Q: What does r²SCAN give for CaGa4 (C2/m)?
A: The net moment is 0.00 μB/formula unit.